Calculated properties

HSE06 + spin-orbit coupling predicts that p-type conduction in tetragonal CuBe2GaS4 [I-42m] has a thermopower at 900 K for a doping level of 1e+18 cm⁻³ of 748 μV K⁻¹, a thermopower at 900 K for a doping level of 1e+19 cm⁻³ of 550 μV K⁻¹, a thermopower at 900 K for a doping level of 1e+20 cm⁻³ of 355 μV K⁻¹ and a thermopower at 900 K for a doping level of 1e+21 cm⁻³ of 180 μV K⁻¹.